Simulation summary

CaNiZn (P6₃/mmc) | r2SCAN | calcium 3d density of states at the Fermi energy per eV per calcium atom: 0.31 | nickel 3d density of states at the Fermi energy per eV per nickel atom: 0.45 | zinc 3d density of states at the Fermi energy per eV per zinc atom: 0.011
Zr₃RuCu₂ (P4/mmm) | r2SCAN | zirconium 4d density of states at the Fermi energy per eV per zirconium atom: 0.80 | ruthenium 4d density of states at the Fermi energy per eV per ruthenium atom: 0.34 | copper 3d density of states at the Fermi energy per eV per copper atom: 0.14
Sc₅CoPd₄ (P4/mmm) | r2SCAN | scandium 3d density of states at the Fermi energy per eV per scandium atom: 0.55 | cobalt 3d density of states at the Fermi energy per eV per cobalt atom: 0.22 | palladium 4d density of states at the Fermi energy per eV per palladium atom: 0.17
LaYRu₂Sn₂ (Cm) | r2SCAN | lanthanum 5d density of states at the Fermi energy per eV per lanthanum atom: 0.22 | lanthanum 4f density of states at the Fermi energy per eV per lanthanum atom: 0.044 | yttrium 4d density of states at the Fermi energy per eV per yttrium atom: 0.16 | ruthenium 4d density of states at the Fermi energy per eV per ruthenium atom: 0.45 | tin 5s density of states at the Fermi energy per eV per tin atom: 0.023 | tin 5p density of states at the Fermi energy per eV per tin atom: 0.21
Ag4Au4Sb (I4/mmm) | r2SCAN | silver 4d density of states at the Fermi energy per eV per silver atom: 0.051 | gold 5d density of states at the Fermi energy per eV per gold atom: 0.080 | antimony 5s density of states at the Fermi energy per eV per antimony atom: 0.064 | antimony 5p density of states at the Fermi energy per eV per antimony atom: 0.60
Ba₄GeP (I4₁/amd) | r2SCAN | barium 5d density of states at the Fermi energy per eV per barium atom: 0.27 | germanium 4s density of states at the Fermi energy per eV per germanium atom: 0.019 | germanium 4p density of states at the Fermi energy per eV per germanium atom: 0.13 | phosphorus 3p density of states at the Fermi energy per eV per phosphorus atom: 0.038
PdCu4 (P42/m) | r2SCAN | palladium 4d density of states at the Fermi energy per eV per palladium atom: 0.24 | copper 3d density of states at the Fermi energy per eV per copper atom: 0.11
PrAuSn (P63/mmc) | r2SCAN | praseodymium 5d density of states at the Fermi energy per eV per praseodymium atom: 0.73 | gold 5d density of states at the Fermi energy per eV per gold atom: 0.063 | tin 5s density of states at the Fermi energy per eV per tin atom: 0.009 | tin 5p density of states at the Fermi energy per eV per tin atom: 0.12